DFT results

CaCd4 (Immm) was studied in r²SCAN, where its ε_1 at 633 nm equals -10 and its imaginary relative permittivity (2nk) at 633 nm equals 18.
KFeUSe3 (Cmcm) was studied in r²SCAN+rVV10, where its PDOS(E_F) of iron 3d orbitals per eV per atom of Fe equals 0.78, its PDOS(E_F) of uranium 6d orbitals per eV per atom of U equals 0.20, its PDOS(E_F) of uranium 5f orbitals per eV per atom of U equals 0.75 and its PDOS(E_F) of selenium 4p orbitals per eV per atom of Se equals 0.054.
Na2Fe(PO4)F (No. 60) was studied in HSE06, where its calculated smallest direct band-gap energy E_g,dir equals 3.68 eV.
Fe2BC (No. 38) was studied in r²SCAN, where its electronic DOS in a window of about ±0.2 eV centered on the Fermi energy equals 0.468 states/eV per atom, its average Fermi velocity equals 3.346 10⁵ m/s, its spin polarization ratio near the Fermi energy equals -47.42 % and its maximum local spin moment equals 2.740 μ_B.
Within PBEsol, WPtAl2 (No. 123) is found to have an E_form of -0.42 eV per atom.
Within r²SCAN+U, BiCrTiO6 (P42nm) is found to have a paramagnetic Curie temperature θ_p of -70 K.
LiVO2(TeO3) (No. 19) was studied in r²SCAN, where its bulk-to-shear modulus ratio equals 1.33, its P-wave velocity V_P equals 4.29 km/s, its transverse speed of sound equals 2.63 km/s, its average sound velocity equals 2.90 km/s, its Debye temperature equals 370 K and its minimal lattice thermal conductivity (k_min) equals 0.97 W/m-K.
Within r²SCAN, CoRh3As4 (No. 6) is found to have a magnetic moment at the Co site of 1.05 μ_B.
Within HSE06, the In4GaAs4Sb (100) surface (No. 119) (4.3 Å thick film) is found to have a conduction band minimum below the vacuum level of 3.79 eV.
Within r²SCAN, WRhPt4 (No. 47) is found to have an ω_p of 5.14 eV, an rms band velocity at the Fermi level of 4.77 ×10⁵ m/s, a resistivity–mean free path product (ρλ) of 9.63 ×10⁻¹⁶ Ω m², a lowest plasma frequency ω_p of 3.13 eV, a maximum Drude plasma frequency of 7.15 eV and a resistivity–mean free path product along the best axis of 5.17 ×10⁻¹⁶ Ω m².
Within r²SCAN, Ni4PdN (No. 15) is found to have a worst-axis ρ_0λ of 22.3 ×10⁻¹⁶ Ω m².
Within r²SCAN, HfZrAl2 (No. 38) is found to have a mean interband ε″ (800–2500 nm) of 21.